DFT results

formula  symmetry  theory  vibrational entropy at 50 K [J/(mol K)]  vibrational entropy at 100 K [J/(mol K)]  vibrational entropy at 200 K [J/(mol K)]  vibrational entropy at 298 K [J/(mol K)]  vibrational entropy at 600 K [J/(mol K)]  vibrational entropy at 1000 K [J/(mol K)]  experimental value
Fe-langasite Sr3Fe3TaSi2O14  -  r²SCAN+U  44  140  324  476  812  1088  -
ordered In0.125Ga0.875Sb  F-43m  r²SCAN+rVV10  12.2  30.6  58.6  77.2  111.2  136.6  -
tetragonal spinel Mn3O4  -  r²SCAN+U  5.6  26.6  80.5  128.1  233.8  319.2  standard entropy = 156 J/(mol K) (298 K)
MnZrS3  P21/m  r2SCAN meta-GGA  8.5  37.0  95.0  138.5  221.0  284.0  -
MnV4Se8  F-43m  r2SCAN meta-GGA  39  136  306  422  641  805  -
RhPTe  Pbca  r2SCAN meta-GGA  5.1  21.9  55.8  81.3  130.5  168.3  -
Tl2PaI2Cl4  C2/m  r²SCAN+rVV10  134.1  247.5  385.2  471.6  625.5  739.8  -
MgInCrO4  P4122  r²SCAN+U  4.9  21.0  68.6  114.1  218.4  303.1  -
KPH2S2  C2/c  r2SCAN meta-GGA  31.2  70.2  123.0  159.6  237.6  303.0  -
ZnSeO3  Pnma  r2SCAN meta-GGA  7.5  28.5  72.0  107.5  183.0  244.0  ZnSeO3 (phase not stated): standard entropy = 23.5 cal/(mol K) (298 K)
K6CdO4  P63mc  r2SCAN meta-GGA  37  122  263  361  544  683  -
MgNi4O8  R-3m  r²SCAN+U  5  27  96  172  355  511  -
K3Cu3As2  R-3m  r2SCAN meta-GGA  56.8  141.6  260.0  335.2  472.0  572.8  -
SrGaGeH  P3m1  r2SCAN meta-GGA  13.6  41.6  84.4  113.6  172.0  219.6  -
C4H16B2N2  P-1  r²SCAN+rVV10  22  60  127  190  365  559  -
Sr4Mg6F19  I23  r2SCAN meta-GGA  58  206  499  731  1195  1554  -
RbZn4As3  P4/mmm  r2SCAN meta-GGA  56.8  141.6  260.0  336.0  472.8  573.6  -
CaSbAsO6  P-31c  r2SCAN meta-GGA  8.1  31.5  90.9  146.7  276.3  384.3  -
FeIn(AsO4)2  I-4m2  r²SCAN+U  13  56  152  233  407  550  -
MgS  R3m  r2SCAN meta-GGA  3.8  13.4  34.0  50.4  82.8  107.8  MgS (cubic, Fm-3m): standard entropy = 50.3 J/(mol K) (298 K)
BaSnF6  R-3  r2SCAN meta-GGA  24.0  72.8  157.6  221.6  348.8  448.0  -
SrCaCo(PO4)2  P-1  r²SCAN+U  17  64  160  240  420  572  -
Sr2PbF6  Immm  r2SCAN meta-GGA  24.3  82.8  192.6  271.8  421.2  534.6  -
CaIn2TiO6  R3  r2SCAN meta-GGA  11  45  125  196  348  470  -